| Crystal | Space group | Case | Theory | Remark | Surface energy σ [J/m^2] |
|---|---|---|---|---|---|
| BiPO4 | C2/c | (010) surface | r²SCAN | - | 0.24 |
| BaCuInS3 | Pmn2_1 | (110) slab | r²SCAN+rVV10 | - | 0.50 |
| UFeIr2 | P4/mmm | (111) slab | r²SCAN | - | 1.88 |
| Ti5Sn3 | P6_3/mcm | (10-11) slab | r²SCAN | perhaps lowered by a distortion | 1.67 |